Lu2MoO5 in P4/m by r²SCAN => unit-cell volume (64 atoms) 803.8 Å³
trigonal HfNb2Ru3N6 in #149 by DFT-LDA => unit-cell volume 121.2 Å³, number of formula units Z 1